| compound | symmetry | case | method | result |
|---|---|---|---|---|
| monoclinic Mg$_{4}$Ir$_{4}$SiC | C2, #5 | spin polarisation off | r2SCAN | mass density 9.37 g/cm^3; cohesion energy 5.18 eV per atom; electronic density of states at the Fermi level N(E$_{F}$) 0.174 per eV per atom |
| hexagonal Na$_{3}$Ra | P6$_{3}$/mmc, #194 | - | r2SCAN | V/N 49.2 Å³/atom |
| NbNi5Ga4 | P-3m1 | - | r2SCAN | shear modulus of elasticity 62 GPa; E-modulus 167 GPa |
| monoclinic Gd$_{2}$NiSnO$_{6}$ | P2$_{1}$/c, #14 | - | r2SCAN | calculated minimum direct band gap 2.89 eV |